Computed values

When ordered CsTe0.5S1.5 (space group P21/c) (temperature: 300) is calculated with self-consistent phonons (a learned potential corrected by r2SCAN+rVV10, on DFT's structure as the potential relaxed it when warm), the minimum static SCPH frequency in the supercell at 300 K with a machine-learned potential corrected to r2SCAN is 9 cm⁻¹, the static frequency of the softest cell-doubling mode at 300 K (SCPH, r2SCAN-corrected potential) is 9 cm⁻¹, the lowest static optical phonon frequency at Γ (SCPH, r²SCAN-corrected potential, 300 K) is 15 cm⁻¹, the SCPH anharmonicity parameter σ at T = 300 K with an interatomic potential corrected to the r2SCAN+rVV10 level is 0.34, the SCPH lattice vibrational free energy at 300 K (r2SCAN-corrected machine-learned force field) is -59.0 meV/atom and the vibrational entropy at 300 K from SCPH with an r2SCAN-corrected machine-learning potential is 136.2 J/(mol K).